{"formula": "Yb2SnGe2", "sg": "P4/mbm", "xc": "DFT (r2SCAN)", "reflectivity (450 nm) [%]": 52, "reflectivity (550 nm) [%]": 58, "reflectivity (633 nm) [%]": 55, "reflectivity (650 nm) [%]": 54}
{"formula": "Ho2 N4 Tb1 Tm1", "sg": "#10", "xc": "DFT (r2SCAN)", "remark": "4f levels left out", "ΔE_hull [meV/atom]": 7, "theoretical density [g/cm^3]": 10.36}
{"formula": "Hg1 Mg1 Te4 Zn2", "sg": "#115", "case": "on the lattice of CdHgZn2Te4", "xc": "hybrid DFT (HSE06)", "remark": "without LO-TO splitting", "top zone-centre optical mode [cm-1]": 278}
{"formula": "B1 Li2 Pd3", "sg": "#212", "xc": "DFT (r2SCAN)", "theoretical density [g/cm^3]": 7.35, "E_compound − E_competing phases [meV/atom]": -62, "crystal binding energy relative to isolated atoms [eV atom⁻¹]": 4.05, "electronic density of states at the Fermi level N(E_F) [per eV per atom]": 0.38}
{"formula": "Mn1 Ru1 Sc10", "sg": "#2", "xc": "hybrid DFT (HSE06)", "mean atomic volume [Å^3/atom]": 22.3}
{"formula": "MnFe11Pt4Pd2Ni2", "sg": "I4mm", "xc": "BEEF-vdW", "remark": "doubtful: it includes the strain energy of another functional's geometry", "formation energy [eV atom⁻¹]": -0.03}
{"formula": "trilithium tantalate (Li3TaO4)", "sg": "#13", "case": "at 300 K", "xc": "DFT (r2SCAN)", "frequency at 50% cumulative lattice thermal conductivity [cm-1]": 59, "frequency at 90% cumulative lattice thermal conductivity [cm-1]": 302}
{"formula": "VSe2/monolayer PdS2 contact", "xc": "r2SCAN+rVV10 with HSE06 band edges", "remark": "this method failed a lab check: a barrier's change between two contacts, against spectra", "n-type Schottky barrier [eV]": 1.145, "p-type Schottky barrier [eV]": 1.092}
{"formula": "barium metaantimonate (BaSb2O6)", "sg": "#162", "case": "point defect Sb_{i}, in the growth that favours it most", "xc": "r2SCAN with HSE06 band edges", "remark": "further charges may be stable", "defect formation energy with E_F halfway between the VBM and CBM [eV]": 1.47}
{"formula": "Li2SrGeS4", "sg": "I-42m", "case": "(110) surface, ending in half a plane of Li over S, from the bulk band edges", "xc": "DFT (r2SCAN)", "surface electron affinity (EA) [eV]": 2.92}
{"formula": "Fe1 Ir2 Pd1", "sg": "#160", "xc": "DFT (r2SCAN)", "calculated energy gap including spin-orbit interaction [eV]": 0.00}
{"formula": "Ca1 O4 Ti2", "sg": "#62", "xc": "r2SCAN+U", "ΔE_hull [meV/atom]": 15, "theoretical density [g/cm^3]": 4.28}